Simulation summary

CrPd₂Pt₈ (space group C2/m) by r²SCAN => log-log slope of magnetic moment versus volume 0.78, bulk modulus under hydrostatic loading 239 GPa